{"formula": "Cu₃Au₂", "sg": "I4/mmm", "xc": "r2SCAN", "total magnetic moment [μB per formula unit]": 0.00}
{"formula": "Heusler Ni₂MnIn", "xc": "r2SCAN", "total magnetic moment [μB per formula unit]": 4.8}
{"formula": "NaTlUSe₃", "sg": "P2₁/m", "xc": "r²SCAN+rVV10", "total magnetic moment [μB per formula unit]": 2.00}
{"formula": "Ra₃Fe₄O₉", "sg": "Im-3", "xc": "r²SCAN+U", "total magnetic moment [μB per formula unit]": 2.50}